DFT results

[DFT (PBEsol)] V3Ta2NbC6 in P4mm: DOS within ~0.4 eV of EF = 0.474 states/eV per atom, Voigt–Reuss–Hill shear modulus = 215.2 GPa, Young's modulus E in the Hill approximation = 527.1 GPa, elastic constant C11 = 614.6 GPa, elastic constant C12 = 239.3 GPa, elastic constant C13 = 131.1 GPa
[BEEF-vdW] ZrNb2WSe8 in Pmm2, in the unit cell of VNb2WSe8: DOS within ~0.4 eV of EF = 0.573 states/eV per atom
[r²SCAN+SOC] Ti4IrCu in P4/mmm: DOS within ~0.4 eV of EF = 0.618 states/eV per atom
[r2SCAN meta-GGA] HfZr2Pt4Ge4 in Immm (remark: doubtful: the average over energy may be far from the value at the Fermi level itself, and can even change the other way): DOS within ~0.4 eV of EF = 0.309 states/eV per atom
[LDA (VWN)] Sc6NiPd2Zn3 in Cmmm: DOS within ~0.4 eV of EF = 0.748 states/eV per atom
[r2SCAN meta-GGA] MgFe6P4 in P-6m2, O substituting for P (6-fold site), 1 in 12 (remark: doubtful: the cells may be in different spin or electronic states, so their differences needn't come from the stated change): DOS within ~0.4 eV of EF = 0.571 states/eV per atom, net spin magnetization integrated over the cell = 23.79 μB, maximum site-projected spin moment = 2.688 μB
[r²SCAN+D3(BJ)-ATM+SOC] Ta5B2Si in Fmmm: DOS within ~0.4 eV of EF = 0.315 states/eV per atom
[WC] AlGa3P2As2 in I4/mmm: DOS within ~0.4 eV of EF = 0.464 states/eV per atom
[r2SCAN meta-GGA] Ca2YCu9 in C2/m, neutral calcium vacancy defect (VCa), 36-atom supercell: DOS within ~0.4 eV of EF = 0.430 states/eV per atom
[r2SCAN meta-GGA] L10 NiPt, substitutional chromium on the platinum site (CrPt), site fraction 1/16: DOS within ~0.4 eV of EF = 1.008 states/eV per atom, spin polarization around the Fermi energy = -42.92 %, net spin magnetization integrated over the cell = 22.94 μB, maximum site-projected spin moment = 3.077 μB
[r²SCAN+SOC] Hg4SiGe3Te4 in P3m1 (remark: doubtful): DOS within ~0.4 eV of EF = 0.220 states/eV per atom
[DFT-LDA] Pt2NiAl3 in Ibam: DOS within ~0.4 eV of EF = 0.487 states/eV per atom, configurational energy (P-4m2 ordering taken as zero) = 11.48 meV per atom
[DFT-LDA] Nb3MoSe2Te6 in P3m1: DOS within ~0.4 eV of EF = 0.666 states/eV per atom
[DFT (PBEsol)] CaPtAl4 in Cmcm: DOS within ~0.4 eV of EF = 0.312 states/eV per atom, Voigt–Reuss–Hill shear modulus = 47.66 GPa, Young's modulus E in the Hill approximation = 120.2 GPa, νH = 0.261, polycrystalline longitudinal sound velocity = 5.358 km s⁻¹, aggregate shear-wave velocity VS = 3.045 km s⁻¹
[DFT-LDA] ScHf3Al8 in P3m1: DOS within ~0.4 eV of EF = 0.426 states/eV per atom
[DFT (PBEsol)] ordered W0.5Mo0.5C in P-6: DOS within ~0.4 eV of EF = 0.218 states/eV per atom
[r²SCAN+rVV10] Y2AuCuSi2 in P-6m2, substitutional nickel on the copper site (NiCu), site fraction 1/4: DOS within ~0.4 eV of EF = 0.385 states/eV per atom
[TM] L12 TaCo3 in Pm-3m: DOS within ~0.4 eV of EF = 0.876 states/eV per atom
[r²SCAN-L] TaNb4 in I4/m: DOS within ~0.4 eV of EF = 1.434 states/eV per atom
[WC] Hf4Ta3C7 in C2/m: DOS within ~0.4 eV of EF = 0.249 states/eV per atom
[rev-vdW-DF2] Al2B5N4Sb3 in R3m: DOS within ~0.4 eV of EF = 0.247 states/eV per atom
[WC] CsCl-type NiAl, substitutional zinc on the aluminum site (ZnAl), doped with 6.25% zinc: DOS within ~0.4 eV of EF = 0.453 states/eV per atom
[DFT-LDA] RhCoNi4Al6 in Pmm2, neutral nickel vacancy defect (VNi) (site 4 of 4), 24-atom supercell: DOS within ~0.4 eV of EF = 0.476 states/eV per atom, maximum site-projected spin moment = 0.009 μB
[WC] La2Ni4AgP3 in P-4m2, neutral Ni vacancy (site 1 of 3), 30-atom cell: DOS within ~0.4 eV of EF = 0.539 states/eV per atom